DFT results

[r2SCAN meta-GGA] Ba₂Au₇Ga (#115): energy above hull (E_hull) = 68 meV atom⁻¹, atomisation energy per atom = 3.61 eV per atom, DOS at E_F = 0.31 per eV per atom, unrenormalized Sommerfeld coefficient γ_0 = 7.4 mJ/(mol K²), D_calc = 11.78 g/cm³, spin-orbit-corrected formation energy per atom = -0.524 eV per atom
[PBEsol+DMFT] Zr₂FeIr₂CoAl₂ (#115): Sommerfeld constant = 19.000 mJ/(mol K²)
[r2SCAN+rVV10] La₃AgGeTe₇ (#173): vibrational entropy at 50 K = 100 J/(mol K), vibrational entropy at 100 K = 241 J/(mol K), vibrational entropy at 200 K = 427 J/(mol K), vibrational entropy at 298 K = 541 J/(mol K), vibrational entropy at 600 K = 748 J/(mol K), vibrational entropy at 1000 K = 900 J/(mol K)
[r2SCAN+rVV10] HgO₂ (#12): vibrational entropy at 50 K = 16.2 J/(mol K), vibrational entropy at 100 K = 37.5 J/(mol K), vibrational entropy at 200 K = 69.0 J/(mol K), vibrational entropy at 298 K = 91.5 J/(mol K), vibrational entropy at 600 K = 137.4 J/(mol K), vibrational entropy at 1000 K = 174.0 J/(mol K)
[r2SCAN meta-GGA] PdInGe (#216): energy above hull (E_hull) = 100 meV atom⁻¹, atomisation energy per atom = 3.76 eV per atom, DOS at E_F = 0.32 per eV per atom, unrenormalized Sommerfeld coefficient γ_0 = 2.25 mJ/(mol K²), D_calc = 8.16 g/cm³
[r2SCAN meta-GGA] La₈CoNiRu₂ (#10): energy above hull (E_hull) = 60 meV atom⁻¹, atomisation energy per atom = 4.63 eV per atom, DOS at E_F = 0.71 per eV per atom, unrenormalized Sommerfeld coefficient γ_0 = 20.0 mJ/(mol K²), D_calc = 6.28 g/cm³
[r2SCAN meta-GGA] Sc5HfAl4 (P4/mmm): energy above hull (E_hull) = 49 meV atom⁻¹, atomisation energy per atom = 4.46 eV per atom, DOS at E_F = 0.63 per eV per atom, unrenormalized Sommerfeld coefficient γ_0 = 14.9 mJ/(mol K²), D_calc = 4.24 g/cm³, spin-orbit-corrected formation energy per atom = -0.371 eV per atom
[r2SCAN meta-GGA] VMoMnFeAl (#160): energy above hull (E_hull) = 110 meV atom⁻¹, atomisation energy per atom = 4.52 eV per atom, DOS at E_F = 0.27 per eV per atom, unrenormalized Sommerfeld coefficient γ_0 = 3.20 mJ/(mol K²), D_calc = 6.90 g/cm³
[a learned potential, quasi-harmonic to first order, at constant pressure, without any electrons' part, on a structure that the potential relaxed and DFT didn't] Sc₂WC₂ (#15): constant-pressure heat capacity at 300 K from a machine-learning potential = 95.5 J/(mol K)
[r2SCAN meta-GGA] Ni2Au2In (Imma): energy above hull (E_hull) = 61 meV atom⁻¹, atomisation energy per atom = 3.76 eV per atom, DOS at E_F = 0.48 per eV per atom, unrenormalized Sommerfeld coefficient γ_0 = 5.60 mJ/(mol K²), D_calc = 13.25 g/cm³, spin-orbit-corrected formation energy per atom = -0.065 eV per atom
[PBEsol+DMFT] V₅S₈ (#12): Sommerfeld constant = 67.16 mJ/(mol K²)
[PBEsol+DMFT] CrIr₂ (#12): Sommerfeld constant = 7.842 mJ/(mol K²)
[r2SCAN meta-GGA] CuZnAl (#62): energy above hull (E_hull) = 87 meV atom⁻¹, atomisation energy per atom = 3.07 eV per atom, DOS at E_F = 0.28 per eV per atom, unrenormalized Sommerfeld coefficient γ_0 = 1.98 mJ/(mol K²), D_calc = 5.78 g/cm³
[r2SCAN meta-GGA] AgHg2GaS4 (I-42m): vibrational entropy at 50 K = 75.2 J/(mol K), vibrational entropy at 100 K = 143.2 J/(mol K), vibrational entropy at 200 K = 246.4 J/(mol K), vibrational entropy at 298 K = 317.6 J/(mol K), vibrational entropy at 600 K = 452.0 J/(mol K), vibrational entropy at 1000 K = 552.8 J/(mol K)
[PBEsol+DMFT] ordered Hf₁.₇₅Ti₀.₂₅TaFe (#12): Sommerfeld constant = 18.272 mJ/(mol K²)
[PBEsol+DMFT] TaTi₂S₂Se₄ (#8): Sommerfeld constant = 11.475 mJ/(mol K²)
[r2SCAN meta-GGA] CrRh4CuIn2 (P4/mmm): energy above hull (E_hull) = 28 meV atom⁻¹, atomisation energy per atom = 4.53 eV per atom, DOS at E_F = 0.53 per eV per atom, unrenormalized Sommerfeld coefficient γ_0 = 9.92 mJ/(mol K²), D_calc = 10.57 g/cm³
[PBEsol+DMFT] Pd₃Sb₂Sn₃ (#166): Sommerfeld constant = 8.320 mJ/(mol K²)
[PBEsol+DMFT] MoWN2 (P-6m2), on the lattice of ZrWN2: Sommerfeld constant = 8.864 mJ/(mol K²)
[r2SCAN meta-GGA] Ca₁₆Si₁₇N₃₄ (#216): energy above hull (E_hull) = 48 meV atom⁻¹, atomisation energy per atom = 5.50 eV per atom, DOS at E_F = 0.22 per eV per atom, unrenormalized Sommerfeld coefficient γ_0 = 34.2 mJ/(mol K²), D_calc = 3.14 g/cm³
[PBEsol+DMFT] VSn₂Se₆ (#162): Sommerfeld constant = 12.537 mJ/(mol K²)
[r2SCAN meta-GGA] Ni₃PdCu (#12): energy above hull (E_hull) = 81 meV atom⁻¹, atomisation energy per atom = 4.36 eV per atom, DOS at E_F = 0.96 per eV per atom, unrenormalized Sommerfeld coefficient γ_0 = 11.35 mJ/(mol K²), D_calc = 9.84 g/cm³
[r2SCAN+rVV10, harmonic, at constant volume] HgZnTeSe (R3m), element: Hg: C_v (r2SCAN, harmonic, T = 298 K) = 96.4 J/(mol K)
[r2SCAN meta-GGA] Y₂Cu₂Ga (#15): energy above hull (E_hull) = 32 meV atom⁻¹, atomisation energy per atom = 4.19 eV per atom, DOS at E_F = 0.47 per eV per atom, unrenormalized Sommerfeld coefficient γ_0 = 5.50 mJ/(mol K²), D_calc = 6.37 g/cm³